Calculated properties

Q: What does HSE06+BSE give for tellurium(IV) oxide (TeO2) in Fdd2 (+3% biaxial strain in the (001) plane)?
A: The binding energy of the lowest Q = 0 exciton is 0.466 eV, the lowest dipole-allowed exciton energy is 4.334 eV and the n_BSE(589 nm) is 2.362.
Measurements on unstrained TeO2 (phase not stated) find a refractive index of 2.26 (single crystal, at 630 nm, anomalous Bragg diffraction geometry).

Task: estimate the HSE06+BSE result for aluminum orthoniobate (AlNbO4) in F-43m (at 8 GPa) (remark: doubtful: the reference from which the result counts may be unsound).
Answer: binding energy of the lowest Q = 0 exciton 2.675 eV

Q: What does HSE06+BSE give for keatite (silicon(IV) oxide)?
A: The binding energy of the lowest Q = 0 exciton is 1.277 eV and the n_BSE(589 nm) is 1.554.
As measured, SiO2 (amorphous, fused quartz) has a refractive index of 1.46 (visible). As measured, SiO2 (α-quartz, P3121) has an exciton binding energy of 0.6 eV (single crystal, approximate, absorption edge minus first exciton peak).

Task: estimate the G0W0+BSE result for BiSbSi2O7 in C2.
Answer: binding energy of the lowest Q = 0 exciton 0.482 eV, reflectivity at 589 nm 11.88 % and real part of the complex refractive index at 589 nm 2.052